Calculated properties

## Rh6CuNiAl4 in No. 139, -2.25% biaxial strain in the (100) plane
PBEsol+DMFT results
Sommerfeld coefficient: 31.15 mJ/(mol K²)

## Sc4AuCBi in No. 63
r2SCAN results
E_hull: 45 meV/atom
cohesive energy: 4.97 eV/atom
D(EF): 0.49 per eV per atom
Sommerfeld constant without mass enhancement: 8.05 mJ/(mol K²)
D_calc: 6.91 g/cm3
spin-orbit-corrected formation energy per atom: -0.766 eV/atom

## Fe0.5Ni0.25P0.25 metallic glass
r2SCAN results
remark: a learned potential made the glass
vibrational entropy at room temperature: 3.44 k_B per atom
ZPVE: 40.3 meV/atom

## Mo3Cr in No. 223
PBEsol+DMFT results
Sommerfeld coefficient: 7.444 mJ/(mol K²)

## MgPd5Ga2 in I4/mmm
r2SCAN results
E_hull: 77 meV/atom
cohesive energy: 4.08 eV/atom
D(EF): 0.20 per eV per atom
Sommerfeld constant without mass enhancement: 3.76 mJ/(mol K²)
D_calc: 9.76 g/cm3

## Ra3Al2Ge2 in No. 71
r2SCAN results
E_hull: 0.0 meV/atom
cohesive energy: 3.21 eV/atom
D(EF): 0.39 per eV per atom
Sommerfeld constant without mass enhancement: 6.37 mJ/(mol K²)
D_calc: 6.05 g/cm3
spin-orbit-corrected formation energy per atom: -0.451 eV/atom

## a-Sb0.33Te0.35Se0.32
r2SCAN+rVV10 results
remark: a learned potential made the glass
vibrational entropy at room temperature: 5.80 k_B per atom
ZPVE: 18.9 meV/atom

## Pd6CuAl in P4/mmm
r2SCAN results
E_hull: 52 meV/atom
cohesive energy: 4.34 eV/atom
D(EF): 0.92 per eV per atom
Sommerfeld constant without mass enhancement: 17.36 mJ/(mol K²)
D_calc: 10.56 g/cm3

## AuSn2(s)
r2SCAN results
volume change on formation from the elements: 1.76 %
enthalpy of formation: -49.5 kJ/mol
energy with respect to the most stable combination of other phases: -12.3 kJ/mol
elastic modulus: 70.4 GPa
bulk elastic modulus: 67 GPa
modulus of elasticity in shear: 27 GPa

## ScOBr in No. 59
r2SCAN+D4, harmonic results
ω_upper/ω_lower of the lowest phonon gap (r2SCAN, 1 if none): 1
zero-point energy (r2SCAN): 51.2 meV/atom
S_vib(298 K, r2SCAN): 79.5 J/(mol K)

## Ba6IrIn2 in No. 14
r2SCAN results
E_hull: 20 meV/atom
cohesive energy: 3.04 eV/atom
D(EF): 0.40 per eV per atom
Sommerfeld constant without mass enhancement: 8.55 mJ/(mol K²)
D_calc: 4.91 g/cm3
spin-orbit-corrected formation energy per atom: -0.348 eV/atom

## SrPd2Ga3 in No. 63
r2SCAN results
E_hull: 28 meV/atom
cohesive energy: 3.77 eV/atom
D(EF): 0.43 per eV per atom
Sommerfeld constant without mass enhancement: 6.12 mJ/(mol K²)
D_calc: 7.35 g/cm3